Hf3C in R-3m
functional: r2SCAN
unit-cell volume (hexagonal axes, 12 atoms): 215.0 Å³

HgIn2Se4 in P-42m
functional: AM05
volume of the unit cell: 203.9 Å³
number of atoms in the cell: 7

InGa2P3 in P3m1
functional: GFN1-xTB (tight binding)
conventional cell volume: 140.7 Å³
number of formula units Z: 1

Pb2ZrTiO6 in P4/mmm
functional: PET-OMat-S (machine-learned potential)
unit-cell volume: 135.8 Å³
number of atoms in the cell: 10
volume per atom: 13.58 Å³

VZr in Pm-3m
functional: PBEsol
volume of the unit cell (2 atoms): 36.51 Å³

Ta2MoGe2Si4 in C2
functional: r2SCAN
unit-cell volume (18 atoms): 262.8 Å³

LaAlO3 in P63/mmc
functional: MACE-MPA-0 (machine-learned potential)
cell volume V: 138.1 Å³
number of formula units Z: 2
volume per atom: 13.81 Å³

MgZn5Se6 in P3m1
functional: LDA
conventional cell volume (12 atoms): 266.0 Å³
volume per atom: 22.17 Å³

Mg2FeRh5Si2 in P4/mbm
functional: r2SCAN
volume of the conventional unit cell (20 atoms): 289.6 Å³
volume per atom: 14.48 Å³

Te3Se in Im-3m
functional: PBE+D3
unit cell volume: 239.3 Å³
number of formula units Z: 2

PrNi4B in P6/mmm
functional: r2SCAN
unit cell volume (Z = 2): 153.1 Å³

Sn2NBr in C2/c
functional: optB86b-vdW
unit cell volume: 391.4 Å³
number of formula units Z: 4

GeBi2Te4 in R-3m
functional: rev-vdW-DF2
unit cell volume (hexagonal axes): 661.2 Å³
number of formula units Z: 3

Be2C in Fm-3m
functional: PBEsol
conventional cell volume: 80.26 Å³
number of formula units Z: 4

Ca3Hf2TaN6 in C2/m
functional: PBEsol
unit cell volume (24 atoms): 297.4 Å³

ScTaO4 in C2/m
functional: PBEsol
unit cell volume (24 atoms): 325.7 Å³